Computed values

According to r²SCAN+rVV10, Lu2MgSe4 (Fd-3m) has a volume of 26 Å³/atom.
According to r²SCAN, KEr(SO4)2 (P21/c) has an average Bader volume of K of 19.7 Å3, an average Bader volume of Er of 12.3 Å3, an average Bader volume of S of 3.3 Å3 and an average Bader volume of O of 14.8 Å3.
According to GW (G0W0 from r²SCAN), Y2MgSe4 (Fd-3m) has a calculated E_g of 3.0 eV.
At the r²SCAN level, a (100)-oriented Sc6InS3 surface (P21/m) (top layer In, then Sc) shows a surface energy per unit area of 1.1 J/m².
At the PET-OMat-S (machine-learned potential) level, RuCo2NiSi2 (P3m1) shows a bulk modulus of 225 GPa.
According to GGA-PBEsol, Cd2HgS3 (P3m1) (remark: without LO-TO splitting) has an ω_max(Γ) of 290 cm⁻¹.
According to r²SCAN, Mn3Sn2Ge (P6/mmm) has a saturation magnetic polarisation J_s of 0.81 T, a magnitude of the spin polarisation of the Fermi-level density of states of 26 % and a FM stabilisation energy against the most favourable competing order of 7 meV per magnetic atom.
At the HSE level, V16Mo16O87Se (Cm) shows a calculated electronic band gap E_g with SOC included of 1.23 eV.